First-principles data

r2SCAN meta-GGA predicts that RbBa2IO6 (#148) has a unit cell volume (hexagonal axes, 30 atoms) of 518.1 Å³.

r2SCAN meta-GGA gives Na5TlCo2Hf2V6O24 (#15) a unit cell volume of 2032 Å³ and a number of atoms in the cell of 160.

RPBE predicts that CoPdGe2Si2 (#166) has a volume of the conventional unit cell (hexagonal axes, 18 atoms) of 294.5 Å³ and a volume per atom of 16.36 Å³.

r2SCAN meta-GGA predicts that double perovskite Ba2ZnReO6 has a unit cell volume (Z = 4) of 531.6 Å³.

r2SCAN meta-GGA gives B2 ScCd (Pm-3m) a conventional cell volume (2 atoms) of 43.86 Å³.

r2SCAN+rVV10 predicts that MgCd4S5 (R3m) has a unit-cell volume (hexagonal axes) of 735.6 Å³, a number of formula units Z of 3 and a volume per atom of 24.52 Å³.

r2SCAN meta-GGA gives GdPtSb (F-43m) a conventional cell volume of 291.4 Å³, a number of formula units Z of 4 and a volume per atom of 24.28 Å³.

r2SCAN+rVV10 gives Rb2KUSe4 (#10) a unit cell volume (8 atoms) of 265.4 Å³ and a volume per atom of 33.17 Å³.